DFT results

Ba2N3V (space group Cmce, #64), Ni-on-vanadium substitution | r²SCAN with HSE06 band edges | no. of unpaired electrons for defect charge +2 1 | no. of unpaired electrons for defect charge +1 0.00 | no. of unpaired electrons for defect charge 0 1 | no. of unpaired electrons for defect charge -2 3 | no. of unpaired electrons for defect charge -3 2
hexagonal BaO3Ti, Al-on-Ti substitution, site 2a: 0 0 0 | r²SCAN with HSE06 band edges (remark: The perfect crystal gains by a distortion that a defect or a carrier set off in another calculation, so it is probably unstable at 0 K, and these numbers are for the undistorted form) | no. of unpaired electrons for defect charge 0 1 | no. of unpaired electrons for defect charge -1 0.00
gamma-Ca3O8P2, Li-on-Ca substitution, 6c site (0, 0, 0.2) | r²SCAN with HSE06 band edges (remark: further charges may be stable) | no. of unpaired electrons for defect charge 0 1 | no. of unpaired electrons for defect charge -1 0.00
In6O12Te (space group R-3, #148), Te monovacancy | r²SCAN with HSE06 band edges (remark: further charges may be stable) | no. of unpaired electrons for defect charge +4 2 | no. of unpaired electrons for defect charge +3 1 | no. of unpaired electrons for defect charge -1 1 | no. of unpaired electrons for defect charge -2 0.00
F2Mg (space group Pbcn, #60), Al-on-Mg substitution | r²SCAN with HSE06 band edges (remark: further charges may be stable) | no. of unpaired electrons for defect charge +1 0.00 | no. of unpaired electrons for defect charge 0 1
Bi4O11V2 (space group P-1, #2), Ni-on-vanadium substitution | r²SCAN with HSE06 band edges | no. of unpaired electrons for defect charge +2 1 | no. of unpaired electrons for defect charge 0 1 | no. of unpaired electrons for defect charge -2 3 | no. of unpaired electrons for defect charge -3 2
CuMgVO4 (space group Cmcm), N on O's site, site 8f at 0 0.24 0.53 | r²SCAN with HSE06 band edges (remark: further charges may be stable) | no. of unpaired electrons for defect charge 0 1 | no. of unpaired electrons for defect charge -1 0.00
BiSbTe3 (space group P2/m, #10), Ta-on-Bi substitution | r²SCAN+rVV10 with HSE06 band edges (remark: further charges may be stable) | no. of unpaired electrons for defect charge +2 0.00 | no. of unpaired electrons for defect charge +1 1 | no. of unpaired electrons for defect charge 0 2
Li5La5Si4N12 (space group P-4b2), C on N's site, site 4g at 0.21 0.71 0 | r²SCAN with HSE06 band edges | no. of unpaired electrons for defect charge +1 2 | no. of unpaired electrons for defect charge 0 1 | no. of unpaired electrons for defect charge -1 0.00
MgZnS2 (space group Pmc21), Zn vacancy | r²SCAN with HSE06 band edges (remark: further charges may be stable) | no. of unpaired electrons for defect charge +3 1 | no. of unpaired electrons for defect charge +2 0.00 | no. of unpaired electrons for defect charge 0 0.00 | no. of unpaired electrons for defect charge -1 1 | no. of unpaired electrons for defect charge -2 0.00
BaDy2O5Pd (space group P4/mbm, #127), K-on-Ba substitution | r²SCAN with HSE06 band edges (remark: further charges may be stable) | no. of unpaired electrons for defect charge 0 1 | no. of unpaired electrons for defect charge -1 0.00
wurtzite-kesterite Cu2S4SiZn, S monovacancy, site 2a: 0.62 0.14 0.99 | r²SCAN with HSE06 band edges | no. of unpaired electrons for defect charge +2 0.00 | no. of unpaired electrons for defect charge 0 0.00 | no. of unpaired electrons for defect charge -1 1 | no. of unpaired electrons for defect charge -2 0.00
Suzuki phase CdCl8Na6, interstitial Cl | r²SCAN with HSE06 band edges | no. of unpaired electrons for defect charge +1 0.00 | no. of unpaired electrons for defect charge 0 1 | no. of unpaired electrons for defect charge -1 0.00
monoclinic O3Y2 (space group C2/m, #12), interstitial Y | r²SCAN with HSE06 band edges | no. of unpaired electrons for defect charge +3 0.00 | no. of unpaired electrons for defect charge +2 1 | no. of unpaired electrons for defect charge +1 2
Ga2TeSe4 (space group I4/m), P on Se's site | r²SCAN+rVV10 with HSE06 band edges | no. of unpaired electrons for defect charge +1 0.00 | no. of unpaired electrons for defect charge 0 1 | no. of unpaired electrons for defect charge -1 0.00
MgNa4O6Te (space group C2, #5), interstitial O | r²SCAN with HSE06 band edges | no. of unpaired electrons for defect charge +1 1 | no. of unpaired electrons for defect charge 0 0.00
YMgAlSe4 (space group Imma), N on Se's site, site 8h at 0 0.01 0.75 | r²SCAN+rVV10 with HSE06 band edges (remark: further charges may be stable) | no. of unpaired electrons for defect charge 0 1 | no. of unpaired electrons for defect charge -1 0.00
CaCuFS (space group P4/nmm, #129), S monovacancy | r²SCAN with HSE06 band edges (remark: further charges may be stable) | no. of unpaired electrons for defect charge 0 0.00 | no. of unpaired electrons for defect charge -1 1 | no. of unpaired electrons for defect charge -2 0.00
β-BeO, interstitial O | r²SCAN with HSE06 band edges | no. of unpaired electrons for defect charge +1 1 | no. of unpaired electrons for defect charge 0 0.00 | no. of unpaired electrons for defect charge -1 1 | no. of unpaired electrons for defect charge -2 0.00
Bi2O2Se3Sr2 (space group C2/m, #12), Bi monovacancy | r²SCAN with HSE06 band edges (remark: further charges may be stable) | no. of unpaired electrons for defect charge +1 0.00 | no. of unpaired electrons for defect charge -2 1 | no. of unpaired electrons for defect charge -3 0.00
GeO5Sr3 (space group P4/ncc, #130), Ni-on-Ge substitution | r²SCAN with HSE06 band edges (remark: further charges may be stable) | no. of unpaired electrons for defect charge -1 3 | no. of unpaired electrons for defect charge -2 2 | no. of unpaired electrons for defect charge -3 1
Mg2N2Zn (space group I4/mmm, #139), Li-on-Zn substitution | r²SCAN with HSE06 band edges | no. of unpaired electrons for defect charge +2 1 | no. of unpaired electrons for defect charge +1 0.00 | no. of unpaired electrons for defect charge -1 0.00
La3AgO6 (space group P2/m), interstitial O | r²SCAN with HSE06 band edges | no. of unpaired electrons for defect charge +2 0.00 | no. of unpaired electrons for defect charge +1 1 | no. of unpaired electrons for defect charge 0 0.00 | no. of unpaired electrons for defect charge -1 1 | no. of unpaired electrons for defect charge -2 0.00
RbHfF5 (space group Cmce), interstitial Rb | r²SCAN with HSE06 band edges (remark: further charges may be stable) | no. of unpaired electrons for defect charge +1 0.00 | no. of unpaired electrons for defect charge 0 1
BaF6Sr2 (space group I4/mmm, #139), La-on-Sr substitution | r²SCAN with HSE06 band edges (remark: further charges may be stable) | no. of unpaired electrons for defect charge +1 0.00 | no. of unpaired electrons for defect charge 0 1
Ruddlesden-Popper Ba2O4Sn, interstitial Sn | r²SCAN with HSE06 band edges | no. of unpaired electrons for defect charge +4 0.00 | no. of unpaired electrons for defect charge +2 0.00 | no. of unpaired electrons for defect charge 0 0.00 | no. of unpaired electrons for defect charge -1 1 | no. of unpaired electrons for defect charge -2 0.00
La2O9SiTi2 (space group C2/m, #12), Mg-on-La substitution, Wyckoff position 4i (0.11, 0, 0.69) | r²SCAN with HSE06 band edges (remark: further charges may be stable) | no. of unpaired electrons for defect charge 0 1 | no. of unpaired electrons for defect charge -1 0.00
La2Pd2O5 (space group P42/m), Zr on La's site | r²SCAN with HSE06 band edges (remark: further charges may be stable) | no. of unpaired electrons for defect charge +1 0.00 | no. of unpaired electrons for defect charge 0 1
BCuSe2 (space group Pna21, #33), interstitial B | r²SCAN with HSE06 band edges (remark: further charges may be stable) | no. of unpaired electrons for defect charge +3 0.00 | no. of unpaired electrons for defect charge +1 0.00 | no. of unpaired electrons for defect charge -1 0.00 | no. of unpaired electrons for defect charge -2 1
KSnO(PO4) (space group Pna21), Sn on K's site, site 4a at 0.13 0.78 0.26 | r²SCAN with HSE06 band edges (remark: further charges may be stable) | no. of unpaired electrons for defect charge +3 0.00 | no. of unpaired electrons for defect charge +2 1 | no. of unpaired electrons for defect charge +1 0.00
Mo3O12Y2 (space group Pba2, #32), O monovacancy, 4c site (0.01, 0.37, 0.43) | r²SCAN with HSE06 band edges (remark: further charges may be stable) | no. of unpaired electrons for defect charge +2 0.00 | no. of unpaired electrons for defect charge +1 1 | no. of unpaired electrons for defect charge 0 0.00
GaVO4 (space group C2/m), Cl on O's site, site 4i at 0.14 0 1.0 | r²SCAN with HSE06 band edges (remark: further charges may be stable) | no. of unpaired electrons for defect charge +1 0.00 | no. of unpaired electrons for defect charge 0 1